{"formula": "Mg1 Te4 Zn3", "sg": "P-4m2", "xc": "r2SCAN+rVV10", "unit cell volume (16 atoms) [Å³]": 469.8, "volume per atom [Å³]": 29.36}
{"formula": "TeSeO4", "sg": "Ima2", "xc": "HSE06", "unit cell volume [Å³]": 388.7, "number of atoms in the cell": 24}
{"formula": "B2 iron monoaluminide", "xc": "HSEsol", "unit cell volume [Å³]": 22.40, "number of atoms in the cell": 2, "volume per atom [Å³]": 11.20}
{"formula": "N3 Ti2 Zr1", "sg": "Fmmm", "xc": "PBEsol", "unit cell volume [Å³]": 246.8, "number of formula units Z": 4}
{"formula": "H6 Hg1 Ru1 Sr1", "sg": "R3m", "xc": "WC", "unit cell volume (hexagonal axes, Z = 3) [Å³]": 297.3}
{"formula": "Mo3S5Se", "sg": "R3", "xc": "vdW-DF2", "unit cell volume (hexagonal axes, 27 atoms) [Å³]": 578.9, "volume per atom [Å³]": 21.44}
{"formula": "Au3 Pd3 Sc2", "sg": "R32", "xc": "r2SCAN", "unit cell volume (hexagonal axes) [Å³]": 416.2, "number of formula units Z": 3, "volume per atom [Å³]": 17.34}
{"formula": "Co4 Ni1 Ti1", "sg": "F-43m", "xc": "r2SCAN", "remark": "doubtful", "unit cell volume (24 atoms) [Å³]": 283.2}
{"formula": "Nb4 P5 Si3", "sg": "P-42m", "xc": "r2SCAN", "unit cell volume (Z = 1) [Å³]": 181.3}
{"formula": "Ir5Al4Ge", "sg": "P4/mmm", "xc": "HSE06", "unit cell volume [Å³]": 135.6, "number of atoms in the cell": 10}
{"formula": "Be1 H3 Na1", "sg": "Pnma", "xc": "r2SCAN", "unit cell volume (20 atoms) [Å³]": 203.6}
{"formula": "MgAs2O6", "sg": "P-31m", "xc": "PBEsol+D3", "unit cell volume (9 atoms) [Å³]": 91.40}
{"formula": "Ag2 Au1 O6 Pd3", "sg": "P2/m", "xc": "r2SCAN", "unit cell volume (12 atoms) [Å³]": 164.5}
{"formula": "Cl6 Cs2 Mg1 V1", "sg": "P-3m1", "xc": "r2SCAN+U", "unit cell volume (Z = 1) [Å³]": 284.3, "volume per atom [Å³]": 28.43}
{"formula": "bismuth antimonate", "sg": "I41/a", "xc": "vdW-DF2", "unit cell volume [Å³]": 368.5, "number of formula units Z": 4}
{"formula": "potassium trichloride", "sg": "P4/mmm", "xc": "r2SCAN+rVV10", "unit cell volume [Å³]": 123.0, "number of formula units Z": 1}
{"formula": "vanadium", "sg": "Im-3m", "xc": "r2SCAN+D3", "unit cell volume (2 atoms) [Å³]": 25.98}
{"formula": "LaIr2Ga5", "sg": "Immm", "xc": "r2SCAN", "unit cell volume (Z = 2) [Å³]": 295.7}
{"formula": "Co1 Fe1 Ni1", "sg": "P3m1", "xc": "PET-OMat-S (machine-learned potential)", "unit cell volume (Z = 1) [Å³]": 33.27, "volume per atom [Å³]": 11.09}
{"formula": "WNi4", "sg": "I4/m", "xc": "MACE-MPA-0 (machine-learned potential)", "unit cell volume [Å³]": 117.7, "number of formula units Z": 2}
{"formula": "NbMoSSe3", "sg": "P3m1", "xc": "r2SCAN+D3(BJ)", "unit cell volume [Å³]": 123.4, "number of atoms in the cell": 6}
{"formula": "sodium scandium tetrafluoride", "sg": "P1", "xc": "r2SCAN", "unit cell volume (18 atoms) [Å³]": 189.9}
{"formula": "Hf4NbWAl6", "sg": "C2/m", "xc": "PET-OMat-S (machine-learned potential)", "unit cell volume [Å³]": 430.2, "number of formula units Z": 2}
{"formula": "In1 Mg2 Sc1", "sg": "P4/mmm", "xc": "r2SCAN", "unit cell volume [Å³]": 87.90, "number of formula units Z": 1, "volume per atom [Å³]": 21.97}